Computed values

We ran r2SCAN on Ga₃AsS₃ [Cm, no. 8] (remark: signs depend on the cell's orientation) and found that its piezo coefficient d31 is 0.3 pC/N, its piezo coefficient d32 is 1.6 pC/N, its piezo coefficient d33 is -1.2 pC/N and its piezo coefficient d35 is -1.8 pC/N.

We ran r2SCAN+rVV10 on Ti₅Al₂C₃(0001) [R3̄m]/TcP₃(100) [Pnma] (remark: this method failed a lab check: work of separation) and found that its ideal work of separation (W_sep) is 4.83 J/m2.

When CaIrRhO₆ [P3̄1m, no. 162] (lattice fixed to that of SrIrRhO₆) is calculated with PBEsol, the average nearest-neighbor distance is 2.009 Å and the average Ca-site bond length (6 nearest neighbors) is 2.489 Å.

When Ba₆Te₅Se [C2/m, no. 12] is calculated with HSE06, the calculated smallest direct gap is 2.68 eV, the calculated E_g^SOC is 2.06 eV and the calculated min. direct gap (incl. SOC) is 2.44 eV.

When Ag₂CuO₂ [Immm, no. 71] is calculated with HSE06, the highest Cu on-site moment magnitude within atom-centered spheres is 0.68 μB and the highest O on-site moment magnitude within atom-centered spheres is 0.16 μB.

When Sc₂Rh₃Zn [P3̄m1, no. 164] is calculated with r2SCAN, the ρλ along the worst axis is 18.8 ×10⁻¹⁶ Ω m².

When CuInSn₂O₆ [R3, no. 146] (-3% uniaxial strain parallel to [0001]) is calculated with PET-OMat-S (machine-learned potential), the volume per atom is 12.7 Å3/atom.

When AcBiSnO₆ [P3̄1c, no. 163] is calculated with r2SCAN, the m*_DOS (electrons) is 0.48 m_0, the effective DOS N_c (T = 300 K) is 8.4e+18 cm⁻³, the energy offset of the second conduction band from the first is 0.58 eV, the effective mass (holes) is 2.7 m_0, the m*_DOS,h is 9.3 m_0 and the VB effective density of states at 300 K is 7.1e+20 cm⁻³.

When RbPb₂MoF₈ [P2/m, no. 10] is calculated with r2SCAN+U, the average volume of rubidium atoms by Bader partitioning is 23.6 Å^3, the average volume of lead atoms by Bader partitioning is 21.9 Å^3, the average volume of molybdenum atoms by Bader partitioning is 13.1 Å^3 and the average volume of fluorine atoms by Bader partitioning is 14.8 Å^3.

We ran HSE06 + spin-orbit coupling on negative charge carriers (e⁻) in alpha-Ga₂O₃ [R3̄c, no. 167] and found that its Seebeck coefficient α for a doping density of 1e+18/cm³ at 900 K is -464 μV K⁻¹, its Seebeck coefficient α for a doping density of 1e+19/cm³ at 900 K is -270 μV K⁻¹ and its Seebeck coefficient α for a doping density of 1e+20/cm³ at 900 K is -104 μV K⁻¹.

We ran HSE06 on Sr2ZnPAs [Cmc21] and found that its calculated minimum direct energy gap is 1.226 eV.

We ran r2SCAN on Na₃MnNp₂N₆ [C2/m, no. 12] and found that its net spin moment is 0.00 μB/atom.

When Ba₂Mg₂P₃ [C2/m, no. 12] is calculated with r2SCAN + spin-orbit coupling (remark: The undoped crystal's own electrons and holes change the coefficient by 10 μV/K or more up to 10¹⁸ per cm³ at 600 K and up to 10¹⁹ at 900 K, and the second set's often at heavier doping and lower temperature too. Those values, of which some even have their sign reversed, hang on the gap, and on giving electrons and holes the same relaxation time. r2SCAN usually makes a gap too narrow. HSE06 gives these bands a gap of 0.94 eV), the intrinsic Seebeck coefficient at 300 K is -196 μV K⁻¹, the intrinsic Seebeck coefficient at 600 K is -149 μV K⁻¹ and the intrinsic Seebeck coefficient at 900 K is -131 μV K⁻¹.

We ran HSEsol on L10 AuCu and found that its lowest optical phonon frequency at Γ (imaginary shown as negative) is 144.7 cm^-1.

We ran r2SCAN on Ti₉Zn₂Al [P4/mmm, no. 123] and found that its reflectance at 450 nm is 51 %, its reflectance at 550 nm is 53 %, its reflectance at 633 nm is 58 % and its reflectance at 650 nm is 58 %.

When SrSn(010) [Cmcm]/KN₃(101) [I4/mcm] is calculated with r2SCAN+rVV10, the minimum interfacial distance is 2.62 Å and the interface dipole potential is -0.127 eV.

We ran r2SCAN+rVV10 on YBr₄ [C2/m, no. 12] and found that its hull distance is 54 meV per atom, its E_coh is 3.71 eV per atom and its density ρ is 3.39 g/cm^3.

When Ge replacing N (Ge_N) in LiCa₂NSe [P4/mmm, no. 123] (1-in-8 replacement) is calculated with GAM, the total spin magnetic moment of the cell is 1 μB and the max. atomic spin moment m_s is 0.297 μB.

We ran HSE06+D3 on a 2D form of SnSe₅ [C2/m, no. 12] (1L) and found that its cleavage energy is 0.23 J/m2.

We ran r2SCAN+U and HSE06 on CrGeMoO₆ [P4₂nm, no. 102] and found that its maximum polar-mode LO frequency ω_LO is 807 cm^-1.

When Zr₃Co₂Ga₄ [P6̄, no. 174] is calculated with r2SCAN, the a-axis length is 6.621 Å and the unit-cell edge length c is 3.798 Å.

When Sr₄O(SeO₃)Se₂ [Pm, no. 6] is calculated with r2SCAN, the total (electronic + ionic) dielectric constant is 12.8.

When Na₇BiMg₂HgTeO₁₂ [C2, no. 5] is calculated with r2SCAN, the calculated bandgap energy is 1.73 eV.

We ran r2SCAN on Zr₃TaGa₂ [Fmm2, no. 42] and found that its G-modulus is 80.5 GPa, its Young modulus is 201 GPa, its Poisson's ratio ν is 0.25, its density ρ is 8.53 g/cm^3, its inverse volume compressibility is 131 GPa and its universal anisotropy is 0.19.

When Ti₂Pt₂InSb [I4̄2d, no. 122] is calculated with r2SCAN, the G-modulus is 58.6 GPa, the Young modulus is 155 GPa, the Poisson's ratio ν is 0.32, the density ρ is 10.1 g/cm^3, the inverse volume compressibility is 147 GPa and the universal anisotropy is 0.13.

When K on Ba's site in Ba3CdTa2O9 [P-3m1] (site 2d at 1/3 2/3 0.34) is calculated with r2SCAN with HSE06 band edges, the N_unpaired (q = +1) is 0.00, the N_unpaired (q = 0) is 1 and the N_unpaired (q = -1) is 0.00.

We ran r2SCAN on CaSnTeO6 [P312] and found that its density ρ is 5.25 g/cm^3, its E_hull (compound itself excluded from the hull) is -16 meV per atom and its E_coh is 4.69 eV per atom.

We ran r2SCAN+U on NH₅FeP₃O₁₀ [C2/c, no. 15] and found that its spacing between the uppermost valence band and the next one of like spin is 0.05 eV.

We ran r2SCAN+rVV10 on WMoSe₂S₂ [P6̄m2, no. 187] and found that its stiffness coefficient c11 is 220 GPa, its stiffness coefficient c12 is 51.8 GPa, its stiffness coefficient c13 is 10.7 GPa, its stiffness coefficient c33 is 48.5 GPa and its stiffness coefficient c44 is 15.6 GPa.

We ran r2SCAN on ordered In₁.₅Ga₀.₅F₃ [Fm3̄m, no. 225] and found that its In 5s orbital occupancy per atom is 1.8, its normalized first moment of the occupied In 5s projected density of states about the VBM is -2.22 eV, its In 5p orbital occupancy per atom is 0.5, its normalized first moment of the occupied In 5p projected density of states about the VBM is -4.36 eV, its Ga 4s orbital occupancy per atom is 0.4 and its normalized first moment of the occupied Ga 4s projected density of states about the VBM is -7.74 eV.

We ran r2SCAN+U on ZnMn₂F₆ (0 0 1) [P4₂/mnm, no. 136] (top layer ZnF₂, then MnF₂ and, on the other side, top layer MnF₂, then MnF₂) and found that its surface energy γ̄ (mean of top and bottom surfaces) is 0.76 J/m2, its energy separation of unfilled surface states below the conduction-band bottom is 0.33 eV and its mean direction-averaged surface stress (tensile positive) is 0.3 N/m.

When YHfZr7Al3 [Amm2] is calculated with r2SCAN, the G-modulus is 53 GPa and the Young modulus is 135 GPa.